Computed values

r2SCAN meta-GGA predicts that Rb₂CaInOF₅ in I4mm, #107 has a magnetic moment of 0.00 μB per formula unit.